First-principles data

* fcc palladium: PBE unit cell volume (4 atoms) 61.14 Å³
* orthorhombic AsPSnZn in No. 25: revPBE+D3(BJ) cell volume (4 atoms) 93.33 Å³
* orthorhombic Al2As3Ga2P in No. 42: SevenNet-l3i5 (machine-learned potential) cell volume V 732.1 Å³, number of formula units Z 4
* hexagonal AlNiTi in No. 194: HISS unit cell volume (6 atoms) 80.57 Å³
* W2TeSe3 in P3m1: r2SCAN+rVV10 volume of the conventional unit cell (6 atoms) 130.9 Å³, volume per atom 21.81 Å³
* orthorhombic K2P2Pd in No. 63: HSE06 unit-cell volume 535.6 Å³, number of atoms in the cell 20
* monoclinic Ag2Ca3Ge4 in No. 12: r2SCAN cell volume V (Z = 2) 409.0 Å³
* Zn3SeTe2 in I-4m2: Stillinger-Weber (force field) cell volume V 318.0 Å³, number of atoms in the cell 12, volume per atom 26.50 Å³
* cubic MoRuTaV in No. 216: vdW-DF2 volume of the conventional unit cell (Z = 4) 258.7 Å³
* tetragonal AgBa2Pt3Zn4 in No. 115: r2SCAN volume of the conventional unit cell 211.8 Å³, number of formula units Z 1
* monoclinic Al17Ga3Mo4 in No. 5: PBEsol volume of the unit cell 726.7 Å³, number of formula units Z 2, volume per atom 15.14 Å³
* NbRh in P4/mmm: rSCAN cell volume (Z = 1) 31.30 Å³, volume per atom 15.65 Å³
* trigonal Cd3HgS2Te2 in No. 156: HSEsol cell volume 233.6 Å³, number of formula units Z 1
* monoclinic CSi4Sn3 in No. 8: PBEsol unit cell volume 342.1 Å³, number of atoms in the cell 16, volume per atom 21.38 Å³
* hcp Al in P63/mmc: CHGNet 0.3.0 (machine-learned potential) volume of the unit cell 33.25 Å³, number of atoms in the cell 2, volume per atom 16.62 Å³
* tetragonal AuGaScY in No. 111: PBEsol unit cell volume (16 atoms) 329.2 Å³
* trigonal GeHf in No. 164: PBEsol unit cell volume 79.28 Å³, number of formula units Z 2
* hexagonal Hf5In in No. 189: mBEEF unit cell volume (6 atoms) 127.5 Å³
* Ti3CN2 in P-3m1: PET-OMat-S (machine-learned potential) unit cell volume (6 atoms) 58.88 Å³
* cubic Ni4O8SiSn in No. 216: HSE06 cell volume 573.3 Å³, number of formula units Z 4, volume per atom 10.24 Å³
* orthorhombic CuIrSc2 in No. 71: r2SCAN-L unit cell volume 134.8 Å³, number of formula units Z 2
* rhombohedral C3NY8 in No. 166: PBEsol unit cell volume (hexagonal axes) 781.5 Å³, number of atoms in the cell 36
* orthorhombic In2Mg8Ni in No. 71: r2SCAN cell volume V 461.3 Å³, number of formula units Z 2, volume per atom 20.97 Å³
* cubic Cl6Li3W in No. 225: PET-MAD-S 1.6 (machine-learned potential) unit-cell volume (40 atoms) 910.5 Å³, volume per atom 22.76 Å³